Computed values

palmierite (K2PbS2O8) by HSE -> volume of the unit cell (hexagonal axes) 561.2 Å³, number of formula units Z 3
C54 TiSi2 in Fddd by PET-OMat-S (machine-learned potential) -> volume of the unit cell 339.4 Å³, number of atoms in the cell 24
PbCuLa in No. 194 by GGA-PBEsol -> volume of the unit cell (Z = 2) 148.8 Å³
Sn3CdZnSe5 in Cm by GGA-PBE -> volume of the unit cell (20 atoms) 522.7 Å³
Ge2PN3 in No. 4 by GGA-PBEsol (remark: doubtful) -> volume of the unit cell 136.5 Å³, number of formula units Z 2, volume per atom 11.38 Å³
PbCa3F8 in No. 123 by GGA-PBE -> volume of the unit cell (Z = 1) 179.2 Å³
AlW in No. 221 by GGA-PBEsol -> volume of the unit cell (Z = 1) 29.90 Å³, volume per atom 14.95 Å³
Ba3SrPt2 in C2/m by r2SCAN+rVV10 -> volume of the unit cell 1026 Å³, number of formula units Z 4, volume per atom 42.76 Å³
Ga4PN3 in P-43m by GFN1-xTB (tight binding) -> volume of the unit cell 121.9 Å³, number of formula units Z 1
Pd2La2GeAs in No. 187 by BEEF-vdW -> volume of the unit cell (6 atoms) 139.8 Å³
SnAu2HgSe4 in No. 82 by r2SCAN+rVV10 -> volume of the unit cell 438.1 Å³, number of atoms in the cell 16
Li5AsF2 in No. 129 by r²SCAN -> volume of the unit cell (16 atoms) 183.2 Å³
Ni2GeTe in No. 156 by r²SCAN -> volume of the unit cell 73.96 Å³, number of formula units Z 1, volume per atom 18.49 Å³
Ni2GdB2C in No. 139 by PET-OMat-S (machine-learned potential) -> volume of the unit cell (Z = 2) 132.1 Å³
LiSr3 in No. 225 by GGA-PBEsol -> volume of the unit cell (Z = 4) 728.7 Å³
GeSi3 in No. 10 by DFT-LDA -> volume of the unit cell 160.4 Å³, number of formula units Z 2, volume per atom 20.05 Å³